Formula; Space group; Case; Method; Remark; Result; expt.
SrMoSe4; I41/amd; -; r2SCAN; -; energy of formation -0.96 eV per atom; -
Au3TaSSe3; R3m; -; HSE06; -; calculated smallest direct gap 1.939 eV; -
Sc2RuCu2; I4/mmm; -; r2SCAN; -; "elastic constant (C11) 213 GPa; elastic constant (C12) 84.8 GPa; elastic constant (C13) 85.4 GPa; elastic constant (C33) 194 GPa; elastic constant (C44) 56.1 GPa; elastic constant (C66) 66.9 GPa"; -
Bi4O4ICl3; P4mm; -; r2SCAN+rVV10 shifted to the HSE06 gap; -; "calculated onset above band gap 0.93 eV; onset of direct absorption at 10 per μm 4.00 eV; direct absorption at 589 nm 0.00 per μm; efficiency of an ideal solar cell 0.5 μm thick by direct absorption 2.1 %"; -
Pt₂NiBa₆; C2/m, No. 12; -; r2SCAN+rVV10; -; "unscreened plasma energy of free electrons 2.53 eV; lowest plasmon 6.64 eV; plasmonic quality −ε1/ε2 at 633 nm 0.16; sunlight absorbed by an opaque piece 53 %; daylight through a 10 nm film 46 %; width of hyperbolic range 0.00 eV"; -
CaSr₂P₂; Ibam, No. 72; Ca vacancy; HSE06; further charges may be stable; "transition level above valence band (+4/+2) 0.11 eV; transition level below conduction band (+4/+2) 1.85 eV; transition level above valence band (+2/0) 0.44 eV; transition level below conduction band (+2/0) 1.53 eV; transition level above valence band (0/-2) 0.65 eV; transition level below conduction band (0/-2) 1.31 eV"; -
NiScAs; F4̄3m, No. 216; (100)-oriented surface, no spin; r2SCAN; may be polar; surface energy 1.65 J/m²; -
orthorhombic MnCoSi; Pnma; (001) surface, ending in Mn over Si; r2SCAN; -; work function 3.99 eV; -
Ba2CaUO6; C2/m; Ca on U's site; r2SCAN with HSE06 band edges; -; emission width at 300 K (electron capture at charge -3) 0.64 eV; -
Co₂Fe; P2/m, No. 10; -; r2SCAN; -; "electrons per atom (filled shells, Fe 3d) 6.7; band centre from the Fermi level (filled shells, Fe 3d) -3.04 eV; electrons per atom (filled shells, Co 3d) 7.7; band centre from the Fermi level (filled shells, Co 3d) -3.19 eV"; -
periclase (MgO); -; +0.8% uniaxial strain along [110]; QSGW; -; calculated band gap 8.90 eV; unstrained MgO (Fm-3m): band gap 7.8 eV (direct)
kappa-FeW₄Hf₉; -; -; r2SCAN; -; bulk modulus 145 GPa; -